| Compound | Space group | Method | Mean ε$_∞$ |
|---|---|---|---|
| BiGaWO₆ | P3̄1c | DFT-r2SCAN | 5.92 |